Computed values

Q: What does BLYP give for Fe5Si (iron silicide) (No. 189) (+1% isotropic strain within the (0001) plane) (remark: doubtful)?
A: The energy relative to the unstrained structure is 2.208 meV per atom and the average of the two in-plane principal stresses (tension taken as positive) is 2.269 GPa.